Computed values

AlAsO4 [Cmmm] by DFT-r2SCAN → cell volume V (Z = 2) 107.4 Å³
LaO4Sb [I4_1/a] by r²SCAN+D3(BJ) → cell volume 341.5 Å³, number of atoms in the cell 24, volume per atom 14.23 Å³